First-principles data

We ran r2SCAN with HSE06 band edges on triclinic O3W (space group P-1) and found that its n type limit below conduction band is -1.00 eV.
When AgK5O2S (space group P4/mmm) is calculated with r2SCAN+rVV10 with HSE06 band edges (remark: only lower bounds), the n type limit below conduction band is 0.52 eV.
When C19H20O (space group Cmc2_1) is calculated with r2SCAN+rVV10 with HSE06 band edges, the n type limit below conduction band is 1.01 eV.